First-principles data

1. rhombohedral F6 Fr1 Po1 (R-3m, rhombohedral): r2SCAN shifted to the HSE06 gap RI (long-wavelength limit) 1.56, electronic contribution to the dielectric constant 2.45, index of refraction at 589 nm 1.59, long-wavelength refractive-index anisotropy 0.004
2. trigonal cesium sodium neptunium fluoride CsNaNpF6 (P-31c, trigonal): r2SCAN shifted to the HSE06 gap RI (long-wavelength limit) 1.40, electronic contribution to the dielectric constant 1.97, index of refraction at 589 nm 1.41, long-wavelength refractive-index anisotropy 0.012, 589 nm birefringence 0.012, V_d 77
3. monoclinic zinc molybdate (ZnMoO4) (C2/c, monoclinic): r2SCAN+rVV10 shifted to the HSE06 gap RI (long-wavelength limit) 2.25, electronic contribution to the dielectric constant 5.04, index of refraction at 589 nm 2.33, long-wavelength refractive-index anisotropy 0.303, 589 nm birefringence 0.343, V_d 21
4. triclinic C13H13F3O2 (P-1, triclinic): r2SCAN+rVV10 shifted to the HSE06 gap RI (long-wavelength limit) 1.65, electronic contribution to the dielectric constant 2.73, index of refraction at 589 nm 1.68, long-wavelength refractive-index anisotropy 0.193, 589 nm birefringence 0.213, V_d 36
5. rhombohedral potassium sodium vanadium chloride K3NaVCl6 (R-3c, rhombohedral): r2SCAN+U+rVV10 shifted to the HSE06 gap RI (long-wavelength limit) 1.64, electronic contribution to the dielectric constant 2.70, index of refraction at 589 nm 1.66, long-wavelength refractive-index anisotropy 0.006, 589 nm birefringence 0.006, V_d 47
6. trigonal I1 Ir1 O6 Sr1 (P312, trigonal): r2SCAN shifted to the HSE06 gap RI (long-wavelength limit) 2.29, electronic contribution to the dielectric constant 5.23, index of refraction at 589 nm 2.66, long-wavelength refractive-index anisotropy 0.515, 589 nm birefringence 0.961, photon energy hν at the 1 per micron onset of direct absorption 2.58 eV
7. orthorhombic Na1 Nb4 O17 P2 Tl3 (Ama2, orthorhombic): r2SCAN shifted to the HSE06 gap RI (long-wavelength limit) 2.11, electronic contribution to the dielectric constant 4.45, index of refraction at 589 nm 2.19, long-wavelength refractive-index anisotropy 0.064, 589 nm birefringence 0.079, V_d 19
8. triclinic C6H2ClLi2N9 (P1, triclinic): r2SCAN+rVV10 shifted to the HSE06 gap RI (long-wavelength limit) 1.95, electronic contribution to the dielectric constant 3.81, index of refraction at 589 nm 2.04, long-wavelength refractive-index anisotropy 0.597, 589 nm birefringence 0.703, V_d 14
9. rhombohedral As3 H4 Mn1 N1 S6 (R3, rhombohedral): r2SCAN shifted to the HSE06 gap RI (long-wavelength limit) 2.45, electronic contribution to the dielectric constant 6.02, index of refraction at 589 nm 2.64, long-wavelength refractive-index anisotropy 0.217, 589 nm birefringence 0.239, V_d 9.0
10. tetragonal Hg1 La2 O2 S2 (P42/nmc, tetragonal): r2SCAN shifted to the HSE06 gap RI (long-wavelength limit) 2.43, electronic contribution to the dielectric constant 5.89, index of refraction at 589 nm 2.59, long-wavelength refractive-index anisotropy 0.017, 589 nm birefringence 0.035, photon energy hν at the 1 per micron onset of direct absorption 2.68 eV
11. NaAc3Co2O9 (P321): r2SCAN+U shifted to the HSE06 gap RI (long-wavelength limit) 2.45, electronic contribution to the dielectric constant 6.00, index of refraction at 589 nm 2.71, long-wavelength refractive-index anisotropy 0.022, 589 nm birefringence 0.028, photon energy hν at the 1 per micron onset of direct absorption 2.65 eV
12. BaPu(PO4)2 (C2/m): r2SCAN shifted to the HSE06 gap RI (long-wavelength limit) 1.71, electronic contribution to the dielectric constant 2.94, index of refraction at 589 nm 1.74, long-wavelength refractive-index anisotropy 0.058, 589 nm birefringence 0.061, V_d 37